Calculated properties

Crystal & Space group & Case & Functional & Remark & Result & observed \\
\hline
orthorhombic IrCrTe & Amm2, #38 & - & r²SCAN+rVV10 & - & E_exf per unit area 26.4 meV Å⁻²; exfoliation energy 65 meV per atom; density of states D(EF) of the free-standing layer 0.48 per eV per atom; vacuum potential jump across the isolated layer 0.10 eV; M_tot (monolayer) 0.29 μB per formula unit & - \\
monoclinic divanadium trioxide & - & - & r²SCAN+U & - & stiffness coefficient c46 -17.4 GPa & - \\
tetragonal Rh5NbMg2B2 & P4/mbm, #127 & - & r2SCAN meta-GGA & - & mean atoms-in-molecules (AIM) charge on Mg 1.64 e; mean atoms-in-molecules (AIM) charge on Nb 1.26 e; mean atoms-in-molecules (AIM) charge on Rh -0.88 e; mean atoms-in-molecules (AIM) charge on B -0.06 e & - \\
ScMnRhSi2 & I-4m2 & - & r2SCAN meta-GGA & - & cell volume per atom 15 Å³ per atom & - \\
monoclinic Al2Au8Sc & C2/m, #12 & - & r2SCAN meta-GGA & - & interband imaginary permittivity ε″ at 3 eV 12; interband imaginary permittivity ε″ at 5 eV 6.1 & - \\
orthorhombic TaCo2Te2 & Pnma, #62 & - & r²SCAN+rVV10 & - & Co-projected spin moment magnitude from a calculation with spin-orbit coupling 1.15 Bohr magnetons & - \\
tetragonal CuAgPO4 & I-4, #82 & - & r2SCAN meta-GGA & - & energy above the ground-state hull 31 meV per atom; cohesive energy Ec 4.54 eV per atom; density ρ 4.94 g/cm³ & - \\
orthorhombic Ti3MgN & Cmcm, #63 & - & r2SCAN meta-GGA & metallic, and in good metals electrons carry most of the heat & ratio of bulk modulus to shear modulus 1.86; P-wave velocity VP 6.70 km/s; shear sound velocity 3.75 km/s; mean sound velocity vm 4.18 km/s; Debye characteristic temperature 504 K; theoretical minimum κL 1.3 W/m·K & - \\
trigonal Np2SrK3O9 & P-3m1, #164 & - & r2SCAN meta-GGA & - & cell volume per atom 16 Å³ per atom & - \\
orthorhombic Fe4Mn2Ge2C & Fmmm, #69 & - & r2SCAN meta-GGA & - & stiffness coefficient c11 197 GPa; stiffness coefficient c12 155 GPa; stiffness coefficient c13 98.2 GPa; stiffness coefficient c22 246 GPa; stiffness coefficient c33 253 GPa & - \\
cubic CoFe4Hf & F-43m, #216 & - & DFT (PBEsol) & - & elastic constant C44 103.0 GPa; maximum site-projected spin moment 1.805 Bohr magnetons; polycrystalline Poisson's ratio ν (Hill average) 0.290; longitudinal wave velocity of the polycrystalline aggregate 5.410 km/s; polycrystalline transverse sound velocity 2.941 km/s; elastic Debye temperature θD 423.3 K & - \\
α-W(100)/bcc Mo(100) interface, fit 4 & - & - & r²SCAN+rVV10 & - & interface separation energy 8.63 J/m²; shortest interfacial contact distance 2.73 angstrom; Φ(film) − Φ(substrate) 0.336 eV & - \\
rhombohedral KFrI2 & R-3m, #166 & (0001) in-plane biaxial strain of +1.5% & r2SCAN meta-GGA & - & lowest ω_opt(Γ) (< 0 if imaginary) 45.33 cm-1; average high-frequency dielectric constant 2.718; directionally averaged long-wavelength refractive index 1.649; birefringence (ne − no) 0.010 & - \\
Sc3Rh4Ga2 & P-3m1 & - & r2SCAN meta-GGA & - & bare plasma frequency ωpl 3.01 eV; Fermi-surface rms average of vF 3.34 ×10⁵ m/s; ρ0 × λ 20.8 ×10⁻¹⁶ Ω m²; lowest Drude plasma frequency 2.39 eV; largest intraband plasma frequency 3.28 eV; product of resistivity and electron mean free path along the most favourable axis 18.2 ×10⁻¹⁶ Ω m² & - \\
cubic GaPtTiMg & F-43m, #216 & - & r2SCAN meta-GGA & - & bulk modulus B0 132 GPa & - \\
CdO & P63mc & - & r2SCAN meta-GGA & - & energy above the ground-state hull 87 meV per atom; cohesive energy Ec 3.13 eV per atom; density ρ 6.54 g/cm³ & CdO (Fm-3m): cohesive energy = 148 kcal/mol, density = 8.15 g/cm³ (293 K, crystalline) \\
monoclinic Ga4TeSe3 & Cm, #8 & - & DFT-LDA & doubtful: it includes the strain energy of another functional's geometry & formation energy from the elements -0.5 eV per atom & - \\
trigonal Ti3ZrAs4 & P3m1, #156 & O_i center & r2SCAN meta-GGA & - & change in total magnetic moment of the cell on adding one O atom 0.00 Bohr magnetons & - \\
tetragonal GeO2(110)/orthorhombic YF3(010) interface & - & - & r²SCAN+rVV10 & - & interface separation energy 0.824 J/m²; shortest interfacial contact distance 1.83 angstrom; interfacial dipole 1.25 eV & - \\
tetragonal AlScLa2O & P4/mmm, #123 & - & r2SCAN meta-GGA & - & wavelength of the dip in reflectivity 660 nm; reflectivity at the bottom of the spectral dip 50 % & - \\
tetragonal Ir5Sc3B2 & P4/mbm, #127 & - & r2SCAN meta-GGA & - & EFG Vzz (B) 0.27 ×10²¹ V/m²; magnitude of CQ(B) 0.266 MHz & - \\
hexagonal ZnCsP & P63/mmc, #194 & - & DD-r²SCANH with spin-orbit coupling & - & difference between the lowest direct and fundamental band gaps (E_dir − Eg) in DD-r2SCANH 0.50 eV & - \\
orthorhombic PbSe (lead monoselenide) & Cmcm, #63 & - & HSE06 + spin-orbit coupling & - & intrinsic σ/τ along the a axis at 600 K 0.0025 ×10¹⁸ per Ω m s; intrinsic σ/τ along the a axis at 900 K 0.082 ×10¹⁸ per Ω m s; undoped electrical conductivity over relaxation time along the b axis at 600 K 0.0011 ×10¹⁸ per Ω m s; undoped electrical conductivity over relaxation time along the b axis at 900 K 0.050 ×10¹⁸ per Ω m s; intrinsic electrical conductivity in the c direction divided by the relaxation time at 600 K 0.0028 ×10¹⁸ per Ω m s; intrinsic electrical conductivity in the c direction divided by the relaxation time at 900 K 0.092 ×10¹⁸ per Ω m s & - \\
antiperovskite Mg3NBi & - & - & r2SCAN meta-GGA & - & a 4.387 angstrom; density ρ 5.818 g/cm³; average distance from each atom to its closest neighbor 2.375 angstrom; minimum distance from Bi to its nearest neighbors 3.102 angstrom; maximum first-shell Bi–neighbour separation r_max 3.102 angstrom & - \\